Ti4CuTe8 (F-43m) by PET-OMat-S (machine-learned potential) → energy of formation -0.6 eV/atom
Rb2Te3 (Pnma), H_i center by HSE06 (remark: further charges may be stable) → transition level above valence band (+1/-1) 0.59 eV, transition level below conduction band (+1/-1) 0.79 eV
SrZrO2Te (P4mm) by PBEsol (remark: without LO-TO splitting) → top optical phonon 448 cm-1
WTe2 (Pmn21) by r2SCAN+rVV10 → compliances at 0 K (S11) 9.43 1/TPa, compliances at 0 K (S22) 6.42 1/TPa, compliances at 0 K (S33) 36.2 1/TPa, compliances at 0 K (S12) -1.86 1/TPa, compliances at 0 K (S13) -5.34 1/TPa, compliances at 0 K (S23) -1.77 1/TPa
NaLa2(CO3)3F (P-6m2) by r2SCAN → quadrupole coupling size (La) 26.2 MHz, highest NQR line (La) 5.62 MHz, field gradient Vzz (F) 3.47 ×10²¹ V/m², field gradient's asymmetry (F) 0.00
TaPd6Pt (I4/mmm) by r2SCAN → density 13.89 g/cm³, energy above competing phases 16 meV/atom, cohesive energy 5.15 eV/atom, states at Fermi level 0.39 per eV per atom
Si2H6Se (P43212) by r2SCAN+rVV10 → hole mass (in the ab plane) 2.3 m_e, hole mass (along c) 2.5 m_e
SrHg3Ti4O12 (R-3) by G₀W₀@r2SCAN, before the exciton → calculated band gap by G0W0, before the exciton 3.69 eV
SrLaON (P4/mmm) by r2SCAN → elastic constant (C11) 209 GPa, elastic constant (C12) 75.9 GPa, elastic constant (C13) 61.8 GPa, elastic constant (C33) 194 GPa, elastic constant (C44) 64.6 GPa, elastic constant (C66) 65.1 GPa
Sr3Lu2O5Te (P4/mmm) by HSE06 → lattice constant a 4.304 Å, lattice constant c 11.33 Å, density 6.490 g/cm³, mean distance to the nearest neighbour 2.429 Å, mean distance from Sr to its 4 nearest neighbours 2.737 Å
MgFeO4 (Pnc2), on the lattice of MgRuO4 by PBEsol → calculated band gap 0.0 eV
hafnon (HfSiO4), nearest-neighbor P_Si–V_Hf pair by HSE06 (remark: P_Si–v_Hf can rearrange into a lower defect; v_Hf(-4) may not be converged) → binding energy (positive if they attract) (P_Si(+1) + v_Hf(-4) → P_Si–v_Hf(-3)) 1.72 eV
BeGeN2 (Pna21) by r2SCAN → vibrational free energy (50 K) 101 meV/atom, vibrational free energy (100 K) 101 meV/atom, vibrational free energy (200 K) 97 meV/atom, vibrational free energy (298 K) 90 meV/atom, vibrational free energy (600 K) 37 meV/atom, vibrational free energy (1000 K) -84 meV/atom
YPd2Sn (P21/m) by r2SCAN → reflectance (450 nm) 31 %, reflectance (550 nm) 44 %, reflectance (633 nm) 58 %, reflectance (650 nm) 58 %
Ti2RuIr2GeSi (Cc) by r2SCAN → density 10.77 g/cm³, cohesive energy 6.39 eV/atom
Rb2Se(110) covered by RbF(100) by r2SCAN+rVV10 with HSE06 band edges → valence offset (film less substrate) -3.90 eV, conduction offset (film less substrate) 1.21 eV
Ag6Zn2In (C2/c) by r2SCAN → resistivity times mean free path along worst axis 12.8 ×10⁻¹⁶ Ω m²
CrTaO4 (P2/m) by r2SCAN+U → density 7.07 g/cm³
InAlSb2 (P3m1), -2.25% biaxial strain in the (0001) plane, other dimensions held by r2SCAN → energy relative to the unstrained cell 13.00 meV/atom, mean in-plane stress, positive in tension -3.016 GPa
Ba2Pt6ZnAs (C2/m) by r2SCAN → mean Bader basin volume (Ba) 25.4 Å³, mean Bader basin volume (Pt) 23.1 Å³, mean Bader basin volume (Zn) 13.8 Å³, mean Bader basin volume (As) 16.4 Å³
Gd16AgCu15O48 (C2/m) by HSE06 (remark: the magnetic order is undecided) → largest atomic moment 6.87 μB, magnetisation 0.00 T
Ir3Si2 (P-3m1) by r2SCAN → percent change of axes for 1 percent of volume (a) 0.22, percent change of axes for 1 percent of volume (c) 0.56
KSr3Ti2Ta2O12 (R-3m) by G₀W₀@r2SCAN → narrowing of the bands at the Fermi level by G0W0 from r2SCAN 7 %, occupied bandwidth by G0W0 from r2SCAN 0.35 eV, quasiparticle weight Z at the Fermi level by G0W0 from r2SCAN 0.56
Y4InTe2 (Cmcm) by r2SCAN+rVV10 → states at the Fermi level 0.61 per eV per atom
La3Ga5SnO14 (P321) by r2SCAN+rVV10 → density 6.06 g/cm³, energy above competing phases 13 meV/atom, cohesive energy 5.80 eV/atom
LaZr5 (P-6m2) by r2SCAN → colour CIELAB (L*) 84, colour CIELAB (a*) 0.00, colour CIELAB (b*) 2, colour CIELAB (C*) 2
C14H12O5S (P-1) by r2SCAN+rVV10 → elastic constant (C24) -0.8 GPa, elastic constant (C25) 2.3 GPa, elastic constant (C26) -1.0 GPa, elastic constant (C34) -1.8 GPa, elastic constant (C35) -1.8 GPa, elastic constant (C36) 0.3 GPa
B4 MgO by AFQMC → cohesive energy 5.088 eV/atom; vs observed: MgO (Fm-3m): cohesive energy 242 kcal/mol (heat of vaporization)
Lu3ScO6 (R-3) by r2SCAN shifted to the HSE06 gap → refractive index at long wavelengths 1.94, electronic permittivity 3.78, refractive index at 589 nm 1.97, birefringence at long wavelengths 0.004, birefringence at 589 nm 0.004, Abbe number 47
Zn2SSe (I-42d), -1% equibiaxial strain in (110) by r2SCAN → volume 21 Å³/atom
Mg3Y3AuSi2 (P-62m) by LDA (remark: doubtful: it includes the strain energy of another functional's geometry) → energy of formation -0.7 eV/atom
Cs2PtSb2 (Cmcm) by GW (G₀W₀@r2SCAN) → calculated band gap 1.4 eV